First-principles data

According to LDA, HfTa2MoC4 (R3m) has a unit cell volume (hexagonal axes) of 259.7 Å³ and a number of atoms in the cell of 24.
At the PBE0 level, MgYInSiO6 (R3) shows a unit cell volume (hexagonal axes, 30 atoms) of 307.7 Å³ and a volume per atom of 10.26 Å³.
At the r2SCAN level, Sc2GeTe (P63/mmc) shows a unit cell volume of 187.3 Å³ and a number of atoms in the cell of 8.
According to r2SCAN, LuBO3 (lutetium orthoborate) (P31) has a unit cell volume (45 atoms) of 465.3 Å³.
At the r²SCAN+rVV10 level, CaMgSeS (R3m) shows a unit cell volume (hexagonal axes) of 257.8 Å³ and a number of atoms in the cell of 12.
At the PET-OMAD-S (machine-learned potential) level, ScGa2AlN4 (P2/m) shows a unit cell volume of 77.01 Å³ and a number of formula units Z of 1.
According to PBEsol, LiFeSnPbO6 (R3) has a unit cell volume (hexagonal axes) of 344.1 Å³ and a number of formula units Z of 3.
According to PBE, Pb2SnTiO6 (Pmm2) has a unit cell volume (10 atoms) of 148.8 Å³.
According to PBE, Pb3PtS8 (R-3m) has a unit cell volume (hexagonal axes, 36 atoms) of 945.6 Å³.
At the MACE-MPA-0 (machine-learned potential) level, A15 V3Sb shows a unit cell volume (8 atoms) of 121.1 Å³.
At the SevenNet-0 (machine-learned potential) level, VZn3 (Pm-3m) shows a unit cell volume (4 atoms) of 56.33 Å³.
According to r2SCAN, Na4Ni3AuF12 (P21/c) has a unit cell volume (40 atoms) of 479.2 Å³.
At the LDA level, BaIr2B2 (I4/mmm) shows a unit cell volume of 168.8 Å³, a number of formula units Z of 2 and a volume per atom of 16.88 Å³.
At the r²SCAN+rVV10 level, Na2LiPbBr5 (Cmc21) shows a unit cell volume (Z = 4) of 1048 Å³ and a volume per atom of 29.11 Å³.
According to r²SCAN+rVV10, CaV2O6 (calcium metavanadate) (I4/mmm) has a unit cell volume of 218.9 Å³ and a number of formula units Z of 2.
At the r2SCAN level, NaInTi2O6 (Pmn21) shows a unit cell volume of 214.0 Å³ and a number of formula units Z of 2.
At the optPBE-vdW level, Ta2VCo2Mo (C2/m) shows a unit cell volume of 173.2 Å³ and a number of formula units Z of 2.
According to r2SCAN, FeCuGe (Cmcm) has a unit cell volume (12 atoms) of 154.1 Å³ and a volume per atom of 12.85 Å³.
According to PET-OMAD-S (machine-learned potential), BaGaGeH (P3m1) has a unit cell volume (Z = 1) of 82.34 Å³.
According to PBE, Ru2CoNiSi8 (C2/m) has a unit cell volume (24 atoms) of 336.3 Å³.
According to r²SCAN+D3(BJ), Sc3NbO (Pm-3m) has a unit cell volume (Z = 1) of 85.17 Å³.
According to r²SCAN+rVV10, C7H6N4O (P-1) has a unit cell volume (36 atoms) of 362.0 Å³.
According to r2SCAN, h-BN-type magnesia has a unit cell volume (4 atoms) of 44.00 Å³.
At the r2SCAN level, Cd2SnSiAs4 (I-4) shows a unit cell volume of 417.9 Å³ and a number of atoms in the cell of 16.
According to SevenNet-0 (machine-learned potential), LiScTe2 (R3m) has a unit cell volume (hexagonal axes, 12 atoms) of 409.2 Å³.
At the r2SCAN level, Lu2TaNbSe8 (C2) shows a unit cell volume of 581.1 Å³ and a number of formula units Z of 2.
According to AM05, PdCu4 (I4/m) has a unit cell volume of 120.3 Å³ and a number of formula units Z of 2.
According to PBE, TiO2 (titania) (P6222) has a unit cell volume (9 atoms) of 180.8 Å³.
According to r2SCAN, Li2PdPtH2 (Pmmm) has a unit cell volume of 58.98 Å³ and a number of formula units Z of 1.
At the r2SCAN level, La3Nb2N6 (I4/mmm) shows a unit cell volume (22 atoms) of 334.8 Å³.
At the PBEsol level, Rh2CuAl4 (R-3m) shows a unit cell volume (hexagonal axes) of 301.3 Å³ and a number of formula units Z of 3.
At the r2SCAN level, PbCdSn2Se4 (P-1) shows a unit cell volume of 427.7 Å³ and a number of atoms in the cell of 16.